## zincblende cadmium sulfide, Mo(i)
r²SCAN with HSE06 band edges results
remark: further charges may be stable
Franck–Condon relaxation energy on electron trapping by the +3 charge state: 0.54 eV
PL band width W(300 K) for electron capture by the +3 state: 0.41 eV

## CuNbO3 (copper niobium oxide) [P2_1/c], C(O), 4e Wyckoff site, (x, y, z) = (0.05, 0.06, 0.81)
r²SCAN with HSE06 band edges results
relaxation energy E_rel (hole capture, initial charge -1): 0.33 eV
mean energy of the phonons coupled to hole capture by a centre of charge -1: 48 meV
lower limit on the Huang–Rhys factor for hole capture by a center of charge -1: 7.0
photoluminescence linewidth at 300 K for recombination of a valence-band hole with the defect in charge state -1: 0.35 eV